We ran r2SCAN+rVV10 on orthorhombic LaY4Te6 (Cmcm, #63) and found that its ρλ along the worst axis is 160 ×10⁻¹⁶ Ω m². When La2ZrSe5 (Pnma) is calculated with r2SCAN+rVV10, the per-axis rms displacement of La atoms from equilibrium at 0 K is 0.037 Å, the per-axis rms displacement of Zr atoms from equilibrium at 0 K is 0.038 Å and the per-axis rms displacement of Se atoms from equilibrium at 0 K is 0.042 Å. We ran r2SCAN+rVV10 on tetragonal Ba4SnS5 (I4, #79) and found that its elastic constant C11 is 90.0 GPa, its elastic constant C12 is 23.0 GPa, its elastic constant C13 is 16.7 GPa, its elastic constant C33 is 99.5 GPa, its elastic constant C44 is 11.2 GPa and its elastic constant C66 is 21.8 GPa. When ytterbium incorporated on the tantalum site in a-O0.7143Ta0.2857 is calculated with HSE (remark: this method missed its lab check; a learned potential made the glass), the site-to-site standard deviation of the vertical transition level (-1 → -2) relative to the valence band maximum is 0.21 eV and the site-to-site standard deviation of the vertical transition level (-3 → -2) relative to the valence band maximum is 0.30 eV. When orthorhombic Ga13Sn3 (Amm2, #38) is calculated with r²SCAN, the average volume per atom is 20.3 Å^3/atom. When tetragonal WMo2O7 (P4/mbm, #127) is calculated with r2SCAN+rVV10, the crystallographic density D_x is 6.57 g/cm^3, the decomposition energy ΔE_d (compound minus competing phases) is 194 meV/atom, the cohesion energy is 6.07 eV per atom and the density of states at the Fermi level is 0.21 per eV per atom. When chlorine incorporated on the oxygen sublattice in rhombohedral Ba3Sc4O9 (R-3m, #166) (site multiplicity 18, Wyckoff letter h, frac. coords 0.16 0.84 0.78) is calculated with r2SCAN with HSE06 band edges (remark: further charges may be stable), the FWHM at room temperature of the luminescence from hole capture by a centre of charge 0 is 0.57 eV. We ran rVV10 on a sheet of AgInP2Se6 (P-31c) (4 layers) and found that its cleavage energy E_cl is 0.38 J/m².